SnBr2 in C2/m by DFT (LDA) -> min. optical phonon freq. at Γ (imag. as negative) 29.04 cm-1
Se5 Sr2 Zn1 Zr1 in Cmc2$_{1}$, No. 36 by hybrid DFT (HSE06) -> calculated min. direct gap 1.24 eV, calculated E$_{g}$ (with SOC) 1.11 eV